Calculated properties

At the DFT (r2SCAN) level, Cu$_{4}$BrCl$_{5}$ (Pmmn) shows a mean atomic volume of 21.3 Å³/atom.
According to DFT (r2SCAN), YV2Ir2 (I4/mmm) has an average Bader volume per Y atom of 15.3 Å³, an average Bader volume per V atom of 10.8 Å³ and an average Bader volume per Ir atom of 26.5 Å³.